Simulation summary

Zr3InB (Pm-3m) / PET-MAD-S 1.6 (machine-learned potential) / cell volume 101.7 Å³ / number of formula units Z 1